lithium iron oxide (Li5Fe3O8) in F222, No. 22 was studied in r2SCAN+U, where its magnetic moment per formula unit equals 0.00 μB.

osmium aluminum indium oxide (Os2AlInO8) in P-1, No. 2 was studied in LDA, where its magnetic moment equals 0.48 μB/formula unit.

Hf4Mo3Mn5 intermetallic in P-6m2, No. 187 was studied in PBEsol (remark: the magnetic order is undecided), where its total magnetic moment per formula unit equals 0.00 μB.

Within r2SCAN+rVV10, lanthanum nickel silicide (LaNiSi) in P4/nmm, No. 129 is found to have a magnetic moment of 0.00 μB/formula unit.

thallium scandium uranium sulfide (Tl4Sc3US8) in R-3m, No. 166 was studied in r²SCAN, where its magnetic moment per formula unit equals 0.00 μB.

Within r²SCAN, CeCu2Zn3 in P6/mmm is found to have a net moment per formula unit of 0.00 μB.

Within r²SCAN, Co5Au2Al6 intermetallic in P4/mmm, No. 123 (remark: the magnetic order is undecided) is found to have a magnetic moment of 0.00 μB per formula unit.

Co2Al intermetallic in P4/mmm, No. 123 was studied in r²SCAN, where its net magnetic moment per formula unit equals 2.50 μB.

Within r²SCAN, Ca6Y7Sb3O24 in P-1 is found to have a total magnetic moment of 0.00 μB/formula unit.

EuCdGeS4 in Ama2, No. 40 was studied in LDA (remark: in its own antiferromagnetic order), where its net moment equals 0.00 μB per formula unit.

Within r2SCAN+rVV10, Cs2TeSe4 in Cmcm is found to have a magnetic moment of 0.00 μB per formula unit.

HfZrBeGe3Se in Cmcm, No. 63 was studied in r²SCAN, where its total spin moment per formula unit equals 0.00 μB.

platinum telluride (PtTe5) in P-3m1, No. 164 was studied in r²SCAN, where its net moment equals 0.00 μB/formula unit.

Ag3SbTe3 in R3c was studied in r2SCAN+rVV10, where its net magnetic moment equals 0.00 μB/formula unit.

Within r2SCAN+rVV10, CaIn2Bi2 in P63/mmc is found to have a magnetic moment per formula unit of 0.00 μB.

Within r²SCAN, vanadium tungsten nitride (V2W10N13) in Pmm2, No. 25 is found to have a total magnetic moment of 0.13 μB per formula unit.

CaFeO2 in P4/mmm was studied in HSEsol (remark: other calculations of this phase find no net moment), where its magnetic moment equals 4.0 μB per formula unit.

Within PBEsol, Cu12Sb4S13 tetrahedrite is found to have a magnetic moment of 0.00 μB per formula unit.

Within r²SCAN, B1 yttrium monotelluride is found to have a magnetic moment per formula unit of 0.00 μB.

Within r2SCAN+rVV10, PbBiMn2AlO8 in Cm, No. 8 is found to have a net moment of 0.00 μB/formula unit.

Within HSEsol, Na2ZnSiTe4 in Pc, No. 7 is found to have a total magnetic moment of 0.00 μB/formula unit.

FePd2Rh intermetallic in I-4m2, No. 119 was studied in PBEsol (remark: another spin order may be lower), where its total magnetic moment per formula unit equals 3.78 μB.

Within r²SCAN, Sc3NiPt2Sn3 intermetallic in P-62m, No. 189 is found to have a total spin moment per formula unit of 0.00 μB.

zirconium chromium nitride (ZrCrN2) in P4/mmm, No. 123 was studied in PBEsol (remark: another spin order may be lower), where its total spin moment equals 2.82 μB/formula unit.

Within r²SCAN, FeCoAu2 intermetallic in P4/nmm, No. 129 (remark: the magnetic order is undecided) is found to have a net magnetic moment of 4.8 μB/formula unit.

calcium vanadium fluoride (CaVF5) in Immm, No. 71 was studied in HSE06 (remark: not the ground state), where its magnetic moment equals 0.00 μB per formula unit.

Within HSE06, Li2Al2SiO6 in C222, No. 21 is found to have a magnetic moment per formula unit of 0.00 μB.

Within r²SCAN, Lu5Pd2Cu intermetallic in I4/mcm, No. 140 is found to have a magnetic moment of 0.00 μB/formula unit.

Within revPBE, trinickel aluminide (Ni3Al) in P6_3/mmc, No. 194 (remark: other calculations of this phase find no net moment) is found to have a total spin moment per formula unit of 0.51 μB.

gallium tin bromide (GaSnBr3) in R-3, No. 148 was studied in optB86b-vdW, where its magnetic moment equals 0.00 μB/formula unit.

MnFe2Pt2Pd7 intermetallic in Pmm2, No. 25 was studied in r²SCAN (remark: another spin order may be lower), where its total magnetic moment per formula unit equals 14.05 μB.

Sc2MnNbO7 in Cm was studied in AM05+U (remark: another spin order may be lower), where its total magnetic moment per formula unit equals 4.00 μB.